Calculated properties

crystal  space group  functional  remark  result
Ga4AuAg3Te8  P2221, No. 17  Boltzmann equation in r2SCAN+rVV10  -  max/min LTC anisotropy at 300 K (DFT-r2SCAN + BTE) 1.05; lowest directional κL at 300 K (r2SCAN, phonon BTE) 0.54 W/mK; average phonon linewidth-to-frequency ratio at 300 K from the Boltzmann transport equation with r2SCAN 5.33 %; isotropically averaged lattice contribution to the thermal conductivity at 300 K (vdW-corrected r2SCAN) 0.56 W/mK
TiSn7O16  Immm  Boltzmann equation in r2SCAN  -  max/min LTC anisotropy at 300 K (DFT-r2SCAN + BTE) 1.14; lowest directional κL at 300 K (r2SCAN, phonon BTE) 21.74 W/mK; average phonon linewidth-to-frequency ratio at 300 K from the Boltzmann transport equation with r2SCAN 1.01 %; Tr(κL)/3 (r2SCAN, T = 300 K) 23.47 W/mK
chalcopyrite cadmium silicon arsenide  -  Boltzmann equation in r2SCAN  -  max/min LTC anisotropy at 300 K (DFT-r2SCAN + BTE) 1.11; lowest directional κL at 300 K (r2SCAN, phonon BTE) 7.14 W/mK; mean phonon Γ/ω (r2SCAN, 300 K) 1.0 %; mean κ_lat at T = 300 K obtained by solving the phonon Boltzmann equation with r2SCAN force constants 7.66 W/mK
MoHfN2  Pnma, No. 62  Boltzmann equation in r2SCAN  without scattering by electrons; metallic, and in good metals electrons carry most of the heat; the lattice part leaves out scattering by electrons, so may be too high  max/min LTC anisotropy at 300 K (DFT-r2SCAN + BTE) 2.30; lowest directional κL at 300 K (r2SCAN, phonon BTE) 9.57 W/mK; mean κ_lat at T = 300 K obtained by solving the phonon Boltzmann equation with r2SCAN force constants 13.82 W/mK; average lattice thermal conductivity at 300 K for a grain size of 20 nm (r2SCAN) 4.82 W/mK
TmCrB4  Pbam  Boltzmann equation in r2SCAN  without scattering by electrons or spins; metallic, and in good metals electrons carry most of the heat; the lattice part leaves out scattering by electrons, so may be too high  max/min LTC anisotropy at 300 K (DFT-r2SCAN + BTE) 1.29; lowest directional κL at 300 K (r2SCAN, phonon BTE) 42.40 W/mK; Tr(κL)/3 (r2SCAN, T = 300 K) 47.5 W/mK
Ag3Cu3P2S8  P1  Boltzmann equation in r2SCAN+rVV10  -  max/min LTC anisotropy at 300 K (DFT-r2SCAN + BTE) 1.24; lowest directional κL at 300 K (r2SCAN, phonon BTE) 0.50 W/mK; r2SCAN+vdW average phonon linewidth-to-frequency ratio at 300 K 5.8 %; mean κ_lat at T = 300 K obtained by solving the phonon Boltzmann equation with r2SCAN force constants 0.56 W/mK
Mn3TeO6 (manganese orthotellurate)  R-3, No. 148  Boltzmann equation in r2SCAN  without scattering by spins  max/min LTC anisotropy at 300 K (DFT-r2SCAN + BTE) 1.19; lowest directional κL at 300 K (r2SCAN, phonon BTE) 2.99 W/mK; Tr(κL)/3 (r2SCAN, T = 300 K) 3.38 W/mK